compound  symmetry  theory  result  experiment
cubic V2CuS4  Fd-3m, no. 227  HSEsol  spin magnetic moment of Cu 0.09 μB; spin magnetic moment of V 1.64 μB  -
tetragonal CuSr2O2Cl2  I4/mmm, no. 139  B3LYP  spin magnetic moment of Cu 0.62 μB  ordered moment = 0.34 μB (K2NiF4 type, single crystal, for Cu, 10 K, neutron diffraction)